Simulation summary

crystal, space group, theory, result
Mo3S7, "Cm, monoclinic", r²SCAN+rVV10, magnetic moment 0.00 Bohr magnetons per atom
LiSmS2, "R-3m, rhombohedral", r²SCAN, mean density of states in a window of roughly ±0.4 eV centred on E_F 0.567 states/eV per atom; electron spin polarization in an energy window around E_F 98.08 %; largest local spin magnetic moment μ_spin 4.963 μ_B
Sc4Pt2Ag, "R-3m, rhombohedral", r²SCAN, real part of the dielectric function at 633 nm -3.3; Im(ε) at 633 nm 9.1
Rb3LuP2S8, P21, r²SCAN+rVV10, formation enthalpy -1.24 eV atom⁻¹